DFT results

tetragonal PbSbO<sub>2</sub>I in No. 107 was studied in r²SCAN+rVV10, where its average volume per atom equals 21.2 Å³/atom.